DFT results

Compound; Space group; Theory; Remark; Result
BeBiCsCl6; P3; r²SCAN+rVV10 shifted to the HSE06 gap; -; "long-wavelength index of refraction 1.78; electronic contribution to the dielectric constant 3.18; refractive index at 589 nm 1.82; long-wavelength Δn 0.058; Δn(589 nm) 0.065; V-number 30"
melt-quenched amorphous Sn-In-Si-Hf-O (cation ratio Sn:In:Si:Hf = 37:31:23:9); -; r²SCAN+rVV10; "a learned potential made the glass; this method failed its lab check; its conductivities tend to be low"; "AF thermal conductivity at 300 K 0.687 W/m-K; heat diffusivity at 300 K 0.293 mm²/s"
Bi2GaZr2Sb; P-4m2; r²SCAN; -; calculated energy band gap 0.0 eV
Ba2ZnN2(001)/CuPN2(101) heterostructure; -; r²SCAN+rVV10 with HSE06 band edges; -; "valence band discontinuity ΔEv (positive if higher in the film) 0.729 eV; conduction band discontinuity ΔEc (positive if higher in the film) -1.38 eV"